Computed values

| Formula | Space group | System | Method | Result |
|---|---|---|---|---|
| C₁₆H₄Cl₄N₄ | P-1 | (010) in-plane biaxial strain of -0.5% | r2SCAN+D3(BJ) | lattice parameter along the a axis 5.721 Å; length of lattice vector b 6.156 Å; c-axis lattice parameter 10.35 Å; mass density 1.875 g/cm^3; mean distance to the closest neighbouring atom 1.318 Å; minimum first-shell coordination distance d_min of H 1.081 Å |
| TiPd₂Pt₉ | P4/mmm | - | r²SCAN | 3d-projected electron count per Ti site in the occupied bands 2.7; titanium 3d band centre (filled states only, Fermi level at zero) -3.17 eV; 4d-projected electron count per Pd site in the occupied bands 9.3; palladium 4d band centre (filled states only, Fermi level at zero) -2.74 eV; 5d-projected electron count per Pt site in the occupied bands 8.9; platinum 5d band centre (filled states only, Fermi level at zero) -3.50 eV |
| SbI2Cl | Imm2 | 121Sb Mössbauer spectrum | r2SCAN+rVV10 | Sb isomer shift relative to InSb -7.60 mm/s; Mössbauer quadrupole coupling of antimony -0.37 mm/s; EFG tensor eigenvalue Vzz for Sb 0.84 ×10²¹ V/m²; antimony electric field gradient (EFG) asymmetry parameter 0.87 |
| VMo11 | Immm | - | r²SCAN | unscreened Drude plasma frequency ħω_p 7.27 eV; smallest eigenvalue of the unscreened plasma frequency tensor 6.98 eV; ħω of the lowest plasmon 11.17 eV; plasmonic quality factor −ε1/ε2 at 633 nm 0.02; solar absorptance at zero transmittance 34 %; light transmittance τv of a 10 nm layer 14 % |
| La4Ir3 | I-43d | - | r²SCAN | B0 73 GPa |
| InNbO4 | P2/c | In on Nb's site | HSE06 | zero-phonon transition energy for electron capture by the q = -1 defect 3.47 eV; Franck–Condon relaxation energy on electron trapping by the -1 charge state 1.21 eV; average phonon energy for electron capture in charge state -1 49 meV; Huang–Rhys factor S (lower bound, electron capture, q = -1) 24.9; classical barrier height Eb for radiationless electron capture at defect charge -1 1.06 eV; photoluminescence peak energy for radiative recombination of a conduction-band electron with the defect in charge state -1 2.27 eV |
| C12H14Cl4N2O2U | P-1 | - | r2SCAN+rVV10 shifted to the HSE06 gap | direct absorption onset at α = 1 μm⁻¹ 4.66 eV; calculated absorption edge offset above Eg 0.39 eV; direct absorption onset at α = 10 μm⁻¹ 4.73 eV; direct-transition absorption coefficient α(589 nm) 0.00 per μm; limiting efficiency of a 0.5-micrometre-thick solar cell based on the direct absorption spectrum 0.0 % |
| trirutile copper(II) tantalate | - | - | HSE06 | largest eigenvalue of the hole effective mass tensor 2.2 mₑ; hole DOS effective mass 2.8 mₑ; valence band effective density of states Nv at room temperature 1.2e+20 cm^-3 |
| NbV₂C₂ | R-3m | - | r²SCAN | Eliashberg coupling constant λ 0.39; Σλ_ν/λ for the three lowest phonon branches (ν = 1–3) 33 %; superconducting transition temperature 0.48 K; Tc^aniso 0.69 K; McMillan superconducting critical temperature 0.57 K; superconducting transition temperature from the Allen–Dynes formula 0.58 K |
| Ru₃WGe₄ | R3 | - | PET-OMat-S (machine-learned potential) | ΔEf -0.12 eV per atom |
| SrGe₂O₅ | C2/c | (110) surface, O-terminated, with Sr beneath | r²SCAN | outward displacement of the outermost O atoms relative to the slab centre -0.28 Å |
| antimony thiophosphate | P-1 | - | HSE06 | calculated min. direct gap 2.75 eV |
| Sc₃CuZn₃ | Imm2 | - | r²SCAN | ΔEf -0.32 eV per atom |
| Rh₁₀TiGe₅ | Pm | - | HSE06 | calculated band gap 0.00 eV |
| Mo(O₂)F₅ | Immm | - | r2SCAN+rVV10 | EFG tensor eigenvalue Vzz for Mo 17.4 ×10²¹ V/m²; molybdenum electric field gradient (EFG) asymmetry parameter 0.00; abs(CQ) for Mo 9.24 MHz; highest nuclear quadrupole resonance frequency of molybdenum 2.77 MHz; EFG tensor eigenvalue Vzz for O 14.2 ×10²¹ V/m²; oxygen electric field gradient (EFG) asymmetry parameter 0.02 |
| ScMgIrPd | P4mm | - | r²SCAN | worst-axis resistivity scaling figure of merit ρ0 × λ 32.5 ×10⁻¹⁶ Ω m² |